compound, space group, method, remark, result
ZrIr, Pm-3m, rVV10, -, cell volume 37.08 Å³; number of atoms in the cell 2
Ag2Zn2Mo3O12, P1, r²SCAN, -, cell volume V 541.1 Å³; number of atoms in the cell 38
NaH2I, P21/m, PET-MAD-S 1.6+D3(BJ) (machine-learned potential), doubtful, cell volume (8 atoms) 183.8 Å³; volume per atom 22.97 Å³
B11 ZrAg, P4/nmm, PBE, -, unit cell volume 81.16 Å³; number of formula units Z 2
VCr3C4, Pmmm, PBE, -, cell volume V 69.12 Å³; number of atoms in the cell 8; volume per atom 8.640 Å³
ScAgIn2, Pm-3m, MACE-MPA-0 (machine-learned potential), -, cell volume 351.2 Å³; number of atoms in the cell 16
Ca2MgZnGa4Al2, C222, HSE06, -, conventional cell volume (20 atoms) 407.1 Å³
Ba2CoO4, I4/mmm, r²SCAN, -, unit cell volume (14 atoms) 210.0 Å³